layered double perovskite SnCuLa2O6
functional: r2SCAN
B/G: 2.34
longitudinal wave speed c_L: 5.74 km s⁻¹
transverse sound velocity: 3.00 km s⁻¹
mean sound speed: 3.35 km s⁻¹
T_Debye: 424 K
minimum phonon thermal conductivity: 1.2 W/m·K

WSi2C3 (Imm2), +1.5% uniaxial strain along [001]
functional: r2SCAN
mean atomic volume: 11.3 A^3/atom